{"formula": "monoclinic Cs2Hg2Te3", "sg": "C2/m", "xc": "HSE06 hybrid DFT", "unit cell volume (Z = 2) [Å³]": 608.7}
{"formula": "tetragonal SrGaAlTe4", "sg": "P4/nbm", "xc": "DFT (PBEsol)", "conventional cell volume (14 atoms) [Å³]": 443.6, "volume per atom [Å³]": 31.69}
{"formula": "cubic Sr3Pd6Sn2", "sg": "Im-3m", "xc": "r2SCAN meta-GGA", "unit cell volume [Å³]": 994.4, "number of formula units Z": 4}
{"formula": "C10H6I2", "sg": "Cc", "xc": "r2SCAN+rVV10", "cell volume V [Å³]": 967.0, "number of formula units Z": 4, "volume per atom [Å³]": 13.43}
{"formula": "cubic MgZnAl4O8", "sg": "F-43m", "xc": "DFT-LDA", "cell volume V [Å³]": 514.8, "number of formula units Z": 4, "volume per atom [Å³]": 9.192}
{"formula": "Dy2Fe3Si5", "sg": "P4/mnc", "xc": "r2SCAN meta-GGA", "volume of the conventional unit cell (Z = 4) [Å³]": 580.8, "volume per atom [Å³]": 14.52}
{"formula": "orthorhombic Mg3In2Pb3", "sg": "Immm", "xc": "SG4", "conventional cell volume (16 atoms) [Å³]": 404.4, "volume per atom [Å³]": 25.27}
{"formula": "tetragonal Rb4OCl2", "sg": "I-42d", "xc": "r2SCAN+rVV10", "conventional cell volume [Å³]": 808.6, "number of atoms in the cell": 28, "volume per atom [Å³]": 28.88}
{"formula": "L12 PtFe3", "sg": "Pm-3m", "xc": "DFT (PBE)", "unit cell volume (4 atoms) [Å³]": 52.14}
{"formula": "cubic LaAg3(PO4)3", "sg": "Fm-3c", "xc": "r2SCAN meta-GGA", "unit cell volume [Å³]": 2161, "number of formula units Z": 8}
{"formula": "monoclinic ZnNi3O4", "sg": "C2/m", "xc": "DFT (PBE)", "volume of the unit cell (Z = 4) [Å³]": 303.0}
{"formula": "tetragonal Ca4GeTe5", "sg": "I4", "xc": "HSE06 hybrid DFT", "volume of the conventional unit cell [Å³]": 633.6, "number of formula units Z": 2, "volume per atom [Å³]": 31.68}
{"formula": "trigonal ordered InP0.5As0.5", "sg": "P3m1", "xc": "DFT (PBEsol)", "unit cell volume (4 atoms) [Å³]": 107.1}
{"formula": "trigonal Li2SrPbSb2", "sg": "P-3m1", "xc": "r2SCAN+rVV10", "unit cell volume (6 atoms) [Å³]": 158.1, "volume per atom [Å³]": 26.35}
{"formula": "Sn3Se4", "sg": "Pbam", "xc": "DFT (PBEsol)", "volume of the conventional unit cell [Å³]": 385.8, "number of atoms in the cell": 14}
{"formula": "orthorhombic Pt2Cu3Ga", "sg": "Pmm2", "xc": "r2SCAN meta-GGA", "unit cell volume [Å³]": 79.80, "number of atoms in the cell": 6, "volume per atom [Å³]": 13.30}
{"formula": "orthorhombic C5H13NO", "sg": "P2_12_12_1", "xc": "r2SCAN+rVV10", "volume of the conventional unit cell [Å³]": 591.2, "number of atoms in the cell": 80}
{"formula": "Ca2ScNbO6", "sg": "P4/mmm", "xc": "PW91", "cell volume [Å³]": 132.9, "number of formula units Z": 1}
{"formula": "cubic CsRbNaAlH6", "sg": "F-43m", "xc": "PET-MAD-S 1.6 (machine-learned potential)", "cell volume V (Z = 4) [Å³]": 604.3}
{"formula": "hexagonal SnSTe", "sg": "P6_3mc", "xc": "r2SCAN+D3(BJ)", "conventional cell volume (6 atoms) [Å³]": 162.8}
{"formula": "rhombohedral CaFeHfSb2(PO4)6", "sg": "R3", "xc": "r2SCAN+U", "volume of the unit cell (hexagonal axes, Z = 3) [Å³]": 1374}
{"formula": "monoclinic Os3H2C8O8S2", "sg": "C2/c", "xc": "r2SCAN+rVV10", "unit cell volume [Å³]": 1400, "number of formula units Z": 4}
{"formula": "trigonal Mg3CdZn2Se6", "sg": "P3m1", "xc": "r2SCAN meta-GGA", "unit cell volume (12 atoms) [Å³]": 306.1}
{"formula": "orthorhombic ordered Rb0.5Na2.5As", "sg": "Immm", "xc": "r2SCAN meta-GGA", "cell volume V [Å³]": 513.1, "number of atoms in the cell": 16, "volume per atom [Å³]": 32.07}
{"formula": "Ta2Nb2SeS11", "sg": "Pm", "xc": "r2SCAN+D3(BJ)", "volume of the unit cell [Å³]": 301.3, "number of formula units Z": 1, "volume per atom [Å³]": 18.83}
{"formula": "monoclinic Ba3In2As2P2", "sg": "Cm", "xc": "DFT (PBEsol)", "unit cell volume [Å³]": 529.8, "number of atoms in the cell": 18}
{"formula": "trigonal In3Al3SbP2As3", "sg": "P31m", "xc": "SevenNet-0 (machine-learned potential)", "unit-cell volume [Å³]": 315.6, "number of formula units Z": 1}
{"formula": "tetragonal Cu2ZnSnSe4 (copper zinc tin selenide)", "sg": "P4mm", "xc": "DFT-LDA", "remark": "doubtful: it relaxed to a cell whose proportions differ from the given one's by over 8%", "conventional cell volume (8 atoms) [Å³]": 165.9}
{"formula": "PtNi4Si10", "sg": "R-3m", "xc": "revPBE", "cell volume (hexagonal axes, 45 atoms) [Å³]": 647.7}
{"formula": "monoclinic Ga4PAsBiSb", "sg": "Pm", "xc": "PET-MAD-S 1.6+D3(BJ) (machine-learned potential)", "volume of the conventional unit cell [Å³]": 202.5, "number of atoms in the cell": 8}
{"formula": "MgO (magnesium monoxide)", "xc": "HSE06 hybrid DFT", "cell volume [Å³]": 74.16, "number of formula units Z": 4}
{"formula": "orthorhombic CaAgZn2", "sg": "Cmcm", "xc": "r2SCAN meta-GGA", "cell volume (Z = 4) [Å³]": 315.4, "volume per atom [Å³]": 19.71}